Calculated properties

With r²SCAN with HSE06 band edges, we obtain for Na on Ba's site in NaBa3TaO6 (space group R-3c) (in the growth that favours it most) a formation energy with Fermi level at valence band top (charge +1) of 0.90 eV and a formation energy with Fermi level at valence band top (charge -1) of 2.33 eV.
Calculations on OsMn4V5 (space group #123) with r2SCAN yield a bulk modulus of 111 GPa.
Calculations on UTl2KSe4 (space group #10) with r²SCAN+rVV10 shifted to the HSE06 gap yield a refractive index at 589 nm (nearly perpendicular to the bc plane) of 2.87, a refractive index at 589 nm (along b) of 3.26 and a refractive index at 589 nm (at 6° from c) of 3.42.
With r²SCAN+rVV10, we obtain for C12H9Br2IN2Zn (space group #2) an energy above hull of 246 meV/atom, a cohesive energy of 4.87 eV/atom, a density of 2.53 g/cm³ and a formation energy with spin-orbit coupling of -0.081 eV/atom.
Calculations on Zn4SeS2Te (space group #25) with r²SCAN+rVV10 yield a mean distance from S to its 4 nearest neighbours of 2.411 Å.
Calculations on CuAu-ordered GaSb0.5As0.5 with r²SCAN+rVV10 yield a net moment of 0.0 μB per atom.
With r2SCAN, we obtain for Rh3Ce2Ge5 (space group #72) an electrons per atom (filled shells, Ge 4s) of 1.3, a band centre from the Fermi level (filled shells, Ge 4s) of -8.94 eV, an electrons per atom (filled shells, Ge 4p) of 2.6 and a band centre from the Fermi level (filled shells, Ge 4p) of -3.38 eV.
Calculations on C4H10Cl2N10Zn (space group #15) with r²SCAN+rVV10 shifted to the HSE06 gap yield a refractive index at long wavelengths of 1.69, an electronic permittivity of 2.85, a refractive index at 589 nm of 1.71, a birefringence at long wavelengths of 0.162, a birefringence at 589 nm of 0.173 and a Abbe number of 42.